According to r²SCAN, CrNi5Sb [P4/mmm] has a Cr 3d projected DOS at the Fermi level (states/eV per Cr atom) of 0.95, a Ni 3d projected DOS at the Fermi level (states/eV per Ni atom) of 0.44, a Sb 5s projected DOS at the Fermi level (states/eV per Sb atom) of 0.067 and a Sb 5p projected DOS at the Fermi level (states/eV per Sb atom) of 0.15.

At the r²SCAN level, tetragonal CaZr2Rh3 [P4/mmm] shows a Ca 3d projected DOS at the Fermi level (states/eV per Ca atom) of 0.27, a Zr 4d projected DOS at the Fermi level (states/eV per Zr atom) of 0.51 and a Rh 4d projected DOS at the Fermi level (states/eV per Rh atom) of 0.40.

At the r²SCAN level, tetragonal Sc2AuZn2 [I4mm] shows a Sc 3d projected DOS at the Fermi level (states/eV per Sc atom) of 0.82, an Au 5d projected DOS at the Fermi level (states/eV per Au atom) of 0.031 and a Zn 3d projected DOS at the Fermi level (states/eV per Zn atom) of 0.011.

According to r²SCAN, orthorhombic CaZn2GaAl [Imm2] has a Ca 3d projected DOS at the Fermi level (states/eV per Ca atom) of 0.37, a Zn 3d projected DOS at the Fermi level (states/eV per Zn atom) of 0.012, a Ga 4s projected DOS at the Fermi level (states/eV per Ga atom) of 0.024, a Ga 4p projected DOS at the Fermi level (states/eV per Ga atom) of 0.57 and an Al 3p projected DOS at the Fermi level (states/eV per Al atom) of 0.35.

At the r²SCAN level, orthorhombic Nb3V3Ir2 [Pmm2] shows a Nb 4d projected DOS at the Fermi level (states/eV per Nb atom) of 0.44, a V 3d projected DOS at the Fermi level (states/eV per V atom) of 0.75 and an Ir 5d projected DOS at the Fermi level (states/eV per Ir atom) of 0.27.

At the r²SCAN level, monoclinic Y2Zr2N3 [C2/m] shows an Y 4d projected DOS at the Fermi level (states/eV per Y atom) of 0.37, a Zr 4d projected DOS at the Fermi level (states/eV per Zr atom) of 0.65 and a N 2p projected DOS at the Fermi level (states/eV per N atom) of 0.057.

According to r²SCAN, Ir [R-3m] has an Ir 5d projected DOS at the Fermi level (states/eV per Ir atom) of 0.76.

At the r²SCAN level, cubic Mg3MnCo2 [Fd-3m] shows a Mn 3d projected DOS at the Fermi level (states/eV per Mn atom) of 0.48 and a Co 3d projected DOS at the Fermi level (states/eV per Co atom) of 1.01.

According to r²SCAN, orthorhombic Sc7Au2S2 [Imm2] has a Sc 3d projected DOS at the Fermi level (states/eV per Sc atom) of 0.77, an Au 5d projected DOS at the Fermi level (states/eV per Au atom) of 0.070 and a S 3p projected DOS at the Fermi level (states/eV per S atom) of 0.032.

According to r²SCAN, monoclinic La2Co2Al2C [C2/m] has a La 5d projected DOS at the Fermi level (states/eV per La atom) of 0.49, a La 4f projected DOS at the Fermi level (states/eV per La atom) of 0.057, a Co 3d projected DOS at the Fermi level (states/eV per Co atom) of 0.48, an Al 3p projected DOS at the Fermi level (states/eV per Al atom) of 0.31 and a C 2p projected DOS at the Fermi level (states/eV per C atom) of 0.14.

At the r²SCAN level, tetragonal ZnGa4Al15 [P4/mmm] shows a Zn 3d projected DOS at the Fermi level (states/eV per Zn atom) of 0.018, a Ga 4s projected DOS at the Fermi level (states/eV per Ga atom) of 0.11, a Ga 4p projected DOS at the Fermi level (states/eV per Ga atom) of 0.21 and an Al 3p projected DOS at the Fermi level (states/eV per Al atom) of 0.22.

At the r²SCAN level, monoclinic Ca2AgZn3 [Cm] shows a Ca 3d projected DOS at the Fermi level (states/eV per Ca atom) of 0.65, an Ag 4d projected DOS at the Fermi level (states/eV per Ag atom) of 0.035 and a Zn 3d projected DOS at the Fermi level (states/eV per Zn atom) of 0.005.